First-principles data

TaZrTe$_{2}$S$_{2}$ (P2/m)
functional: PBE+D3(BJ)
unit cell volume (6 atoms): 140.8 Å³

Ta$_{2}$TiO$_{6}$ (P4$_{2}$/mnm)
functional: GGA-PBEsol
remark: doubtful
unit cell volume (18 atoms): 203.8 Å³

InBiS$_{2}$ (R$\bar{3}$m)
functional: PET-OMat-S (machine-learned potential)
unit cell volume (hexagonal axes): 322.0 Å³
number of atoms in the cell: 12
volume per atom: 26.83 Å³

ilmenite-type KSbO$_{3}$
functional: GGA-PBEsol
unit cell volume (hexagonal axes): 463.1 Å³
number of atoms in the cell: 30